When the (10-10) surface of Mn2InCr3Se8 in R-3m (ending in half a plane of Cr2Se4 over Se) is calculated with r2SCAN, the outward shift δz of outer Cr atoms with respect to mid-slab is -1.95 Å and the outward shift δz of outer Se atoms with respect to mid-slab is -0.19 Å.
When the (001) surface of brannerite-type MnV2O6 in C2/m (ending in O over V) is calculated with r2SCAN+U, the outward shift δz of outer O atoms with respect to mid-slab is 0.13 Å.
When the (01-11) facet of CrAg2O2 in P-3m1, #164 (top layer O, then Ag) is calculated with r2SCAN, the outward shift δz of outer O atoms with respect to mid-slab is -0.04 Å.
We ran r2SCAN on the (1 0 0) facet of In4Ir2Y5 in Pbam, #55 (top layer Y, then In) and found that its outward shift δz of outer Y atoms with respect to mid-slab is -0.34 Å.